At the HSE06 with r2SCAN's spin-orbit shift level, GeS/PtSe2 bilayer shows a calculated band gap Eg of PtSe2 of 1.741 eV and a calculated band gap Eg of GeS of 2.380 eV.